Within DFT-r2SCAN, ThV2O6(SeO3) (space group Pbcm) is found to have a unit-cell volume of 714.0 Å³, a number of formula units Z of 4 and a volume per atom of 13.73 Å³.

Hf2Zn2C (space group R-3m) was studied in DFT-r2SCAN, where its unit cell volume (hexagonal axes, 15 atoms) equals 241.6 Å³.

ordered Ba1.5Ca0.5Mg (space group P4/mmm) was studied in DFT-r2SCAN, where its unit cell volume (6 atoms) equals 277.8 Å³ and its volume per atom equals 46.30 Å³.

Within DFT-r2SCAN, half-Heusler HfRhAs is found to have a unit-cell volume of 220.9 Å³ and a number of formula units Z of 4.

BaZrV2O8 (space group P-3m1) was studied in PET-OMat-S (machine-learned potential), where its cell volume V equals 209.5 Å³ and its number of formula units Z equals 1.

Cd3HgZnTe5 (space group Cm) was studied in Stillinger-Weber (force field), where its volume of the conventional unit cell equals 654.4 Å³, its number of formula units Z equals 2 and its volume per atom equals 32.72 Å³.

La2Ge3Te5Se5 (space group Pmn2_1) was studied in r2SCAN+rVV10, where its volume of the conventional unit cell (Z = 2) equals 843.6 Å³.

CsRbPb2Br6 (space group P4/mmm) was studied in LAK, where its unit-cell volume equals 853.2 Å³ and its number of formula units Z equals 2.